DFT results

formula; symmetry; functional; result
MoNbRu2; P4/mmm; DFT-PBEsol; unit cell volume (4 atoms) 59.44 Å³
Pb2SSe; R-3m, no. 166; DFT-PBE; "unit cell volume (hexagonal axes, 12 atoms) 341.7 Å³; volume per atom 28.47 Å³"